Calculated properties

| crystal | symmetry | case | method | remark | ω$_{max}$(Γ) [cm^-1] |
|---|---|---|---|---|---|
| Rb$_4$HClBr$_2$ | P2/m | -1% uniaxial deformation along [001] | DFT-r2SCAN | without LO-TO splitting | 463 |